{"compound": "Al₂TaTi", "space_group": "P4/mmm, No. 123", "method": "DFT (PBEsol)", "in-plane ρλ product [10⁻¹⁶ Ω m²]": 9.733, "c-axis resistivity–mean free path product [10⁻¹⁶ Ω m²]": 10.23, "Poisson's ratio (Hill)": 0.287, "aggregate compressional wave velocity VP [km s⁻¹]": 5.687, "shear sound speed (polycrystalline) [km s⁻¹]": 3.107, "θD from elastic constants [K]": 408.8}